DFT results

When WIn2AsO8 (space group Cmmm) is calculated with HSE06 hybrid DFT, the volume of the unit cell (24 atoms) is 278.6 Å³.
When Co4MnFe3 (space group Im-3m) is calculated with r2SCAN meta-GGA, the volume of the unit cell (16 atoms) is 183.9 Å³ and the volume per atom is 11.49 Å³.
We ran rVV10 on silicon diselenide (space group P-3m1) and found that its volume of the unit cell (Z = 1) is 66.92 Å³ and its volume per atom is 22.31 Å³.
When Al2S3 (space group C2/m) is calculated with PET-MAD-S 1.6+D3(BJ) (machine-learned potential), the volume of the unit cell is 371.2 Å³ and the number of formula units Z is 4.
We ran DFT (PBEsol) on In2GaAlAs4 (space group R3m) and found that its volume of the unit cell (hexagonal axes) is 611.5 Å³ and its number of formula units Z is 3.
We ran HSE06 hybrid DFT on PtSiO4 (space group I4_1md) and found that its volume of the unit cell (Z = 4) is 222.2 Å³.
We ran r2SCAN meta-GGA on Hf3Zr3PdSb2 (space group P-62m) and found that its volume of the unit cell is 193.6 Å³, its number of formula units Z is 1 and its volume per atom is 21.51 Å³.
When carbon tetraiodide (space group I-42m) is calculated with r²SCAN+D3(BJ), the volume of the unit cell (10 atoms) is 373.4 Å³ and the volume per atom is 37.34 Å³.
When ScNi2In (space group Fm-3m) is calculated with DFT (PBEsol), the volume of the unit cell is 236.5 Å³ and the number of atoms in the cell is 16.
When Ta2NbMoC3 (space group R3m) is calculated with DFT (PBEsol), the volume of the unit cell (hexagonal axes, 21 atoms) is 249.0 Å³.
When La2O2Se (space group P-3m1) is calculated with DFT (PBE), the volume of the unit cell (Z = 1) is 104.7 Å³.
When WCoMo2 (space group C2/m) is calculated with MACE-MPA-0 (machine-learned potential), the volume of the unit cell (16 atoms) is 235.0 Å³.
When MgLa2Y (space group P4mm) is calculated with GAM, the volume of the unit cell (4 atoms) is 136.3 Å³.
We ran SevenNet-0 (machine-learned potential) on Si3C2Ge (space group C2) and found that its volume of the unit cell is 319.5 Å³ and its number of atoms in the cell is 24.
We ran DFT (PBEsol) on GeSn3TeSe3 (space group Amm2) and found that its volume of the unit cell is 421.9 Å³ and its number of atoms in the cell is 16.
We ran r2SCAN meta-GGA on Y4Ni3Ge12 (space group Pmm2) and found that its volume of the unit cell (19 atoms) is 350.9 Å³.